Simulation summary

Heusler GaCu2Sc (space group Fm-3m) was studied in PBEsol, where its lowest optical phonon at the zone centre (negative if imaginary) equals 121.8 cm⁻¹, its mean linear thermal expansion coefficient at 300 K equals 16.08 10⁻⁶/K, its mean Grüneisen parameter at 300 K equals 2.070, its heat capacity at constant pressure at 300 K equals 98.24 J/(mol K) and its entropy at 298.15 K equals 141.36 J/(mol K).
SnPdMgLi (space group F-43m) was studied in PBEsol, where its lowest optical phonon at the zone centre (negative if imaginary) equals 129.7 cm⁻¹, its mean linear thermal expansion coefficient at 300 K equals 17.31 10⁻⁶/K, its mean Grüneisen parameter at 300 K equals 1.881, its heat capacity at constant pressure at 300 K equals 94.80 J/(mol K) and its entropy at 298.15 K equals 128.60 J/(mol K).